Simulation summary

We ran r²SCAN on Ag3Ga4 (space group Amm2) and found that its unit cell volume (14 atoms) is 247.5 Å³.
When beta′-ZnAg is calculated with revPBE, the unit cell volume is 33.25 Å³ and the number of formula units Z is 1.
We ran r²SCAN+D4 on SbPO<sub>2</sub>F<sub>4</sub> (space group #4) and found that its unit cell volume (Z = 2) is 237.9 Å³.
When SnPdMgLi (space group #216) is calculated with HISS, the unit cell volume is 268.4 Å³ and the number of atoms in the cell is 16.
We ran r²SCAN on orthorhombic sodium fluoroborate (remark: doubtful) and found that its unit cell volume (Z = 4) is 274.0 Å³.
We ran OFR2 on alpha-rhombohedral boron and found that its unit cell volume (hexagonal axes, 36 atoms) is 262.6 Å³.
We ran r²SCAN on Na2TeF6 (space group P-31m) and found that its unit cell volume is 129.3 Å³ and its number of atoms in the cell is 9.
When half-Heusler PdYSb is calculated with MS1, the unit cell volume is 281.4 Å³ and the number of atoms in the cell is 12.
We ran r²SCAN+U on rubidium tetrafluoroferrate(III) (space group #121) and found that its unit cell volume is 243.1 Å³, its number of atoms in the cell is 12 and its volume per atom is 20.26 Å³.
We ran HSE06 on AuNiZrSi<sub>2</sub> (space group #119) and found that its unit cell volume is 152.0 Å³ and its number of formula units Z is 2.
When W<sub>5</sub>Mo<sub>4</sub> (space group #12) is calculated with PET-OMat-S (machine-learned potential), the unit cell volume (18 atoms) is 288.0 Å³ and the volume per atom is 16.00 Å³.
When Zr3PdAl3Si2 (space group P-62m) is calculated with r²SCAN, the unit cell volume is 152.6 Å³ and the number of atoms in the cell is 9.
We ran r²SCAN+rVV10 on Al<sub>4</sub>Li<sub>4</sub>AsSe<sub>6</sub>Br (space group #216) and found that its unit cell volume is 1449 Å³ and its number of formula units Z is 4.
We ran PBE on TaSiC<sub>2</sub> (space group #115) and found that its unit cell volume (Z = 1) is 50.11 Å³ and its volume per atom is 12.53 Å³.
We ran HSE06 on PZO (space group #46) and found that its unit cell volume is 307.3 Å³ and its number of formula units Z is 4.
We ran r²SCAN on VAg<sub>2</sub>Cs<sub>4</sub>PS<sub>8</sub> (space group #1) and found that its unit cell volume (Z = 1) is 510.7 Å³ and its volume per atom is 31.92 Å³.